Calculated properties

Q: What does LDA give for C₂Ge₇Si₃ (P3m1, trigonal)?
A: The cell volume per atom is 17.8 Å3/atom.

Q: What does r²SCAN with HSE06's shift give for amorphous 88.3SnO₂-11.7In₂O₃ (mol%) (remark: a learned potential made the glass)?
A: The calculated optical gap E_opt from Tauc extrapolation is 2.129 eV and the optical constant n at 633 nm is 2.102.

Q: What does r²SCAN+rVV10 give for the (112) surface of FSb₃Sr₅ (I4/mcm, tetragonal) (a half-occupied layer of Sr₂F₂ termination above Sr, from the bulk band edges)?
A: The VBM depth below vacuum is 2.50 eV.

Task: estimate the LDA result for BrF₄Na (I-4, tetragonal).
Answer: average electronic part of the relative permittivity 2.007, n∞ (orientational average) 1.417 and optical birefringence (extraordinary minus ordinary) -0.208

Task: estimate the r2SCAN result for AuGeLaZn₂ (Imm2, orthorhombic).
Answer: abs. cross section per particle volume (small sphere in water, 400–700 nm) 15 μm²/μm³ and abs. cross section per particle volume (small sphere in water, 700–1350 nm) 5.9 μm²/μm³

Task: estimate the r²SCAN+U result for AsCrO₄ (Cmmm, orthorhombic).
Answer: chromium electric field gradient (Vzz) 2.75 ×10²¹ V/m², EFG asymmetry parameter η at the Cr site 0.01, unsigned quadrupole coupling constant (QCC) of Cr 9.99 MHz, highest nuclear quadrupole resonance frequency of chromium 5.00 MHz, arsenic electric field gradient (Vzz) -7.98 ×10²¹ V/m² and EFG asymmetry parameter η at the As site 0.46

Task: estimate the r2SCAN result for Al2SnO5 (Cmcm).
Answer: ρ 4.79 g/cm3, energy relative to competing phases 98 meV atom⁻¹ and cohesive energy per atom 5.75 eV per atom

Q: What does r2SCAN give for AgIO₆Rh (P-31c, trigonal)?
A: The PDOS(EF) of silver 4d orbitals per eV per atom of Ag is 0.57, the PDOS(EF) of rhodium 4d orbitals per eV per atom of Rh is 1.02, the PDOS(EF) of iodine 5p orbitals per eV per atom of I is 0.045 and the PDOS(EF) of oxygen 2p orbitals per eV per atom of O is 0.18.

Q: What does r2SCAN give for CoFeGaRh (F-43m, cubic)?
A: The elastic stiffness C11 is 269 GPa, the elastic stiffness C12 is 173 GPa and the elastic stiffness C44 is 127 GPa.

Q: What does r²SCAN+rVV10 give for AsBr₃Ca₆P₂ (C2/m, monoclinic)?
A: The electron effective mass m* is 0.47 m₀.

Task: estimate the r2SCAN result for the (130) surface of BiSbO2S (Cmc21).
Answer: E_surf 0.28 J/m^2

Q: What does r2SCAN give for AlPt₂Rh₈ (C2/m, monoclinic)?
A: The mean imaginary part of the interband dielectric function from 800 to 2500 nm is 116.

Q: What does r²SCAN+SOC give for AlCuRu₂ (P4/mmm, tetragonal)?
A: The density of states N(E) averaged over approximately EF ± 0.2 eV is 0.756 states/eV per atom.

Task: estimate the r²SCAN+rVV10 result for Na3ThBr7 (Cm).
Answer: formation energy -1.82 eV per atom

Task: estimate the HSE06 result for Ba₃CoN₃ (P6₃/m, hexagonal).
Answer: calculated minimum direct band gap 0.39 eV

Q: What does r²SCAN with HSE06 band edges give for fluorine on the selenium site in chalcopyrite AgAlSe₂ (in the growth limit that most favours this defect)?
A: The ΔHf (EF = E_VBM + Eg/2) is 1.68 eV.

Q: What does r²SCAN+rVV10 shifted to the HSE06 gap give for C₁₈H₂₀N₂NiO₄ (P-1, triclinic)?
A: The long-wavelength refractive index is 1.84, the electronic part of the relative permittivity (εel) is 3.40, the real refractive index (589 nm) is 1.91, the long-wavelength refractive-index anisotropy is 0.544, the 589 nm birefringence is 0.627 and the Abbe number is 16.

Task: estimate the r²SCAN + spin-orbit coupling result for holes in AlSnSe2 (I4/mcm) (remark: The undoped crystal's own electrons and holes change the coefficient by 10 μV/K or more up to 10²¹ per cm³ at 300 K, up to 10²¹ at 600 K and up to 10²¹ at 900 K, and the second set's often at heavier doping and lower temperature too. Those values, of which some even have their sign reversed, hang on the overlap, and on giving electrons and holes the same relaxation time. r2SCAN can close a real gap. HSE06 gives these bands no gap).
Answer: S (300 K, doping 1e+18 cm⁻³) -5 μV/K, S (300 K, doping 1e+19 cm⁻³) -5 μV/K, S (300 K, doping 1e+20 cm⁻³) -5 μV/K and S (300 K, doping 1e+21 cm⁻³) -3 μV/K

Task: estimate the r2SCAN result for In₃IrSc₃Sn₂ (P-62m, hexagonal).
Answer: shear modulus 44.2 GPa, E-modulus 112 GPa, Poisson's ratio 0.27, ρ 7.58 g/cm3, bulk modulus 81.8 GPa and universal elastic anisotropy index 0.08

Task: estimate the HSE06 result for gadolinium on the palladium site in N₂O₆Pd (P2₁/c, monoclinic) (remark: 4f levels left out).
Answer: (+/0) thermodynamic transition level above the valence band edge 1.99 eV, (+/0) thermodynamic transition level below the conduction band edge 1.55 eV, (0/−) thermodynamic transition level above the valence band edge 2.88 eV and (0/−) thermodynamic transition level below the conduction band edge 0.66 eV

Task: estimate the r2SCAN result for B₂BaGeSe₆ (P1, triclinic) (remark: signs depend on the cell's orientation).
Answer: linear EO (Pockels) coefficient r51 0.75 pm/V, linear EO (Pockels) coefficient r23 0.54 pm/V, linear EO (Pockels) coefficient r63 -0.53 pm/V, linear EO (Pockels) coefficient r42 -0.46 pm/V, linear EO (Pockels) coefficient r52 -0.46 pm/V and linear EO (Pockels) coefficient r41 -0.46 pm/V

Task: estimate the WC result for Ga₂N₅Sc₂Y (R3m, rhombohedral) (remark: doubtful: it includes the strain energy of another functional's geometry).
Answer: formation energy -1.20 eV per atom

Q: What does r2SCAN give for IrNb₂Rh (P4/mmm, tetragonal)?
A: The ε2^inter(0.5 eV) is 42, the ε2^inter(0.75 eV) is 26, the ε2^inter(1 eV) is 18, the ε2^inter(1.25 eV) is 10, the ε2^inter(1.5 eV) is 13 and the ε2^inter(2 eV) is 30.

Q: What does r²SCAN+rVV10 with HSE06 band edges give for an orthorhombic CaZrO₃ (100)/cubic BaSnO₃ (110) junction, lattice match 3?
A: The valence-band offset (CaZrO₃ minus BaSnO₃) is -0.0511 eV and the conduction-band offset (CaZrO₃ minus BaSnO₃) is 3.00 eV.

Q: What does r2SCAN give for YbCN2 (Pnma)?
A: The cell volume per atom is 13.8 Å3/atom.

Q: What does r²SCAN+U give for Cl₈NpSn₂Tl (P-1, triclinic)?
A: The net magnetization is 0.33 μB/atom.

Q: What does r2SCAN give for AsF₆Li (R-3, rhombohedral)?
A: The rms atomic displacement of lithium per Cartesian direction at 0 K is 0.094 Å, the rms atomic displacement of arsenic per Cartesian direction at 0 K is 0.039 Å and the rms atomic displacement of fluorine per Cartesian direction at 0 K is 0.065 Å.

Q: What does r²SCAN+rVV10 give for trigonal TiTe₂ (0001) on a tetragonal Ba₃SiO₅ (112) substrate (remark: this method failed a lab check: work of separation)?
A: The work of separation (WoS) is 0.38 J/m^2.

Task: estimate the r2SCAN result for AuCu₂Y₄Zn (R-3m, rhombohedral).
Answer: bare conduction-electron plasma energy Ep 4.31 eV, minimum principal-axis bare plasma energy ħω_p,min 4.15 eV, lowest bulk plasmon energy 12.13 eV, −Re(ε)/Im(ε) at a wavelength of 633 nm 0.24, solar absorptance at zero transmittance 42 % and daylight transmission at 10 nm thickness 45 %

Task: estimate the r²SCAN+D3(BJ) result for HIOZr (R-3m, rhombohedral).
Answer: cell volume per atom 15.9 Å3/atom

Task: estimate the HSE06 result for a vacant germanium site in AgAlGe₂O₆ (C2/c, monoclinic) (remark: further charges may be stable).
Answer: (2−/3−) thermodynamic transition level above the valence band edge 1.89 eV and (2−/3−) thermodynamic transition level below the conduction band edge 1.35 eV

Task: estimate the HSE06 + spin-orbit coupling result for electron transport in SrZn(OH)₄·H₂O (P-1, triclinic).
Answer: S (300 K, doping 1e+18 cm⁻³) -395 μV/K, S (300 K, doping 1e+19 cm⁻³) -205 μV/K and S (300 K, doping 1e+20 cm⁻³) -65 μV/K